Calculated properties

## GaZn<sub>2</sub>Rh<sub>5</sub>B<sub>2</sub> (space group P4/mbm, #127)
r2SCAN results
abs. cross section per particle volume (small sphere in water, 400–700 nm): 17 μm²/μm³
abs. cross section per particle volume (small sphere in water, 700–1350 nm): 6.6 μm²/μm³

## Ga3AlP2Sb2 (space group Cmm2), +4.5% uniaxial strain along [001]
HSE06 results
volume: 24.9 Å^3/atom